At the r²SCAN level, hexagonal K3ScGe2O7 in P6_3/mmc shows a cell volume V of 412.4 Å³ and a number of atoms in the cell of 26.